With PBEsol, we obtain for TiSi₃C₄ in No. 115 (at 8 GPa) a lowest optical phonon frequency at Γ (imaginary shown as negative) of 170.5 cm⁻¹, a Tr(κL)/3 at 300 K of 117.5 W/(m·K), a 300 K lattice thermal conductivity (LTC) transverse to the c axis of 151.4 W/(m·K), a phonon thermal conductivity along the c-axis at 300 K of 49.64 W/(m·K) and a lattice thermal conductivity (κxx + κyy + κzz)/3 at 300 K with one isotope per element of 131.4 W/(m·K). With PET-MAD-S 1.6 (machine-learned potential), we obtain for KInH₂F₄ in No. 97 a lowest optical phonon frequency at Γ (imaginary shown as negative) of -48.10 cm⁻¹.